Simulation summary

Within r2SCAN+rVV10, NbSe<sub>2</sub>Br<sub>2</sub> in P-1, No. 2 is found to have a hole DOS mass m<sub>dh</sub> of 3.7 m_0, a N<sub>v</sub> at 300 K of 1.8e+20 per cm³ and a valence-band separation E<sub>v1</sub> − E<sub>v2</sub> of 0.78 eV.
C<sub>14</sub>H<sub>13</sub>AgF<sub>6</sub>N<sub>5</sub>P in P-1, No. 2 was studied in r2SCAN+rVV10, where its hole DOS mass m<sub>dh</sub> equals 9.0 m_0, its N<sub>v</sub> at 300 K equals 6.7e+20 per cm³ and its valence-band separation E<sub>v1</sub> − E<sub>v2</sub> equals 0.09 eV.
Within r²SCAN, PdAuF<sub>6</sub> in P-1, No. 2 is found to have a hole DOS mass m<sub>dh</sub> of 4.6 m_0, a N<sub>v</sub> at 300 K of 2.5e+20 per cm³ and a VB1–VB2 splitting in the spin channel of the VBM of 0.20 eV.
Ni<sub>5</sub>(TeO<sub>3</sub>)<sub>4</sub>Br<sub>2</sub> in C2/c, No. 15 was studied in r2SCAN+U+rVV10, where its hole DOS mass m<sub>dh</sub> equals 3.1 m_0, its N<sub>v</sub> at 300 K equals 1.4e+20 per cm³ and its VB1–VB2 splitting in the spin channel of the VBM equals 0.01 eV.
Ca<sub>2</sub>PbBr<sub>6</sub> in C2/m, No. 12 was studied in r2SCAN+rVV10, where its hole DOS mass m<sub>dh</sub> equals 4.0 m_0, its N<sub>v</sub> at 300 K equals 2e+20 per cm³ and its valence-band separation E<sub>v1</sub> − E<sub>v2</sub> equals 0.53 eV.
Within r2SCAN+rVV10, C6H8KNO4 in C2/c is found to have a hole DOS mass m<sub>dh</sub> of 16 m_0, a N<sub>v</sub> at 300 K of 1.7e+21 per cm³ and a valence-band separation E<sub>v1</sub> − E<sub>v2</sub> of 0.00 eV.
C₆H₅AgN₂O₂S in #14 was studied in r2SCAN+rVV10, where its hole DOS mass m<sub>dh</sub> equals 7.6 m_0, its N<sub>v</sub> at 300 K equals 5.3e+20 per cm³ and its valence-band separation E<sub>v1</sub> − E<sub>v2</sub> equals 0.00 eV.
Within r²SCAN, Rb₂RuF₈ in C2/m is found to have a hole DOS mass m<sub>dh</sub> of 23 m_0.
Within r2SCAN+rVV10, C<sub>18</sub>H<sub>10</sub>Cd<sub>2</sub>N<sub>4</sub>O<sub>12</sub> in C2/m, No. 12 is found to have a hole DOS mass m<sub>dh</sub> of 7.9 m_0, a N<sub>v</sub> at 300 K of 5.5e+20 per cm³ and a valence-band separation E<sub>v1</sub> − E<sub>v2</sub> of 0.04 eV.
TlGaOS in Pca2<sub>1</sub>, No. 29 was studied in r2SCAN+rVV10, where its hole DOS mass m<sub>dh</sub> equals 2.6 m_0, its N<sub>v</sub> at 300 K equals 1e+20 per cm³ and its valence-band separation E<sub>v1</sub> − E<sub>v2</sub> equals 0.51 eV.
MgMnBr4 in P2/m was studied in r2SCAN+U+rVV10, where its hole DOS mass m<sub>dh</sub> equals 4.4 m_0, its N<sub>v</sub> at 300 K equals 2.3e+20 per cm³ and its VB1–VB2 splitting in the spin channel of the VBM equals 0.02 eV.
BaAg<sub>2</sub>MnBr<sub>8</sub> in P-1, No. 2 was studied in r2SCAN+U+rVV10, where its hole DOS mass m<sub>dh</sub> equals 8.4 m_0, its N<sub>v</sub> at 300 K equals 6.1e+20 per cm³ and its VB1–VB2 splitting in the spin channel of the VBM equals 0.06 eV.
C<sub>9</sub>H<sub>10</sub>HoN<sub>3</sub>O<sub>9</sub> in P-1, No. 2 was studied in r2SCAN+rVV10, where its hole DOS mass m<sub>dh</sub> equals 9.0 m_0, its N<sub>v</sub> at 300 K equals 6.7e+20 per cm³ and its valence-band separation E<sub>v1</sub> − E<sub>v2</sub> equals 0.08 eV.
Within r2SCAN+rVV10, GdPoAt in Pmmn is found to have a hole DOS mass m<sub>dh</sub> of 1.2 m_0, a N<sub>v</sub> at 300 K of 3.4e+19 per cm³ and a VB1–VB2 splitting in the spin channel of the VBM of 0.06 eV.
Within r2SCAN+rVV10, ordered Sn<sub>0.5</sub>Ge<sub>0.5</sub>S in P2<sub>1</sub>/m, No. 11 is found to have a hole DOS mass m<sub>dh</sub> of 0.81 m_0, a N<sub>v</sub> at 300 K of 1.8e+19 per cm³ and a valence-band separation E<sub>v1</sub> − E<sub>v2</sub> of 0.46 eV.
C<sub>5</sub>H<sub>4</sub>CdN<sub>2</sub>O<sub>5</sub> in P2<sub>1</sub>/c, No. 14 was studied in r2SCAN+rVV10, where its hole DOS mass m<sub>dh</sub> equals 6.5 m_0, its N<sub>v</sub> at 300 K equals 4.2e+20 per cm³ and its valence-band separation E<sub>v1</sub> − E<sub>v2</sub> equals 0.00 eV.
Within r2SCAN+rVV10, stannic iodate in P-1, No. 2 is found to have a hole DOS mass m<sub>dh</sub> of 2.5 m_0, a N<sub>v</sub> at 300 K of 9.9e+19 per cm³ and a valence-band separation E<sub>v1</sub> − E<sub>v2</sub> of 0.28 eV.
Within r2SCAN+rVV10, AgNbS3 in P-1 is found to have a hole DOS mass m<sub>dh</sub> of 1.6 m_0, a N<sub>v</sub> at 300 K of 4.9e+19 per cm³ and a valence-band separation E<sub>v1</sub> − E<sub>v2</sub> of 0.41 eV.
Within r2SCAN+rVV10, C<sub>12</sub>H<sub>8</sub>N<sub>4</sub>O<sub>14</sub>Pr<sub>2</sub> in C2/c, No. 15 is found to have a hole DOS mass m<sub>dh</sub> of 3.6 m_0, a N<sub>v</sub> at 300 K of 1.7e+20 per cm³ and a valence-band separation E<sub>v1</sub> − E<sub>v2</sub> of 0.00 eV.
Within r2SCAN+rVV10, TbDyI6 in C2 is found to have a hole DOS mass m<sub>dh</sub> of 2.5 m_0, a N<sub>v</sub> at 300 K of 9.9e+19 per cm³ and a valence-band separation E<sub>v1</sub> − E<sub>v2</sub> of 0.00 eV.
HgAu<sub>2</sub>S<sub>2</sub> in C2/m, No. 12 was studied in r2SCAN+rVV10, where its hole DOS mass m<sub>dh</sub> equals 1.1 m_0, its N<sub>v</sub> at 300 K equals 3.1e+19 per cm³ and its valence-band separation E<sub>v1</sub> − E<sub>v2</sub> equals 0.23 eV.
Within r2SCAN+rVV10, struvite-type TlMgPO<sub>4</sub>·6H<sub>2</sub>O is found to have a hole DOS mass m<sub>dh</sub> of 17 m_0, a N<sub>v</sub> at 300 K of 1.8e+21 per cm³ and a valence-band separation E<sub>v1</sub> − E<sub>v2</sub> of 0.00 eV.
GaRhO<sub>3</sub> in Cmc2<sub>1</sub>, No. 36 was studied in r2SCAN+rVV10, where its hole DOS mass m<sub>dh</sub> equals 4.5 m_0, its N<sub>v</sub> at 300 K equals 2.4e+20 per cm³ and its valence-band separation E<sub>v1</sub> − E<sub>v2</sub> equals 0.00 eV.
CdF<sub>2</sub>·H<sub>2</sub>O in Cmc2<sub>1</sub>, No. 36 was studied in r2SCAN+rVV10, where its hole DOS mass m<sub>dh</sub> equals 6.0 m_0, its N<sub>v</sub> at 300 K equals 3.7e+20 per cm³ and its valence-band separation E<sub>v1</sub> − E<sub>v2</sub> equals 0.31 eV.
V2O3F3 in Cm was studied in r2SCAN+U+rVV10, where its hole DOS mass m<sub>dh</sub> equals 9.0 m_0, its N<sub>v</sub> at 300 K equals 6.8e+20 per cm³ and its VB1–VB2 splitting in the spin channel of the VBM equals 1.71 eV.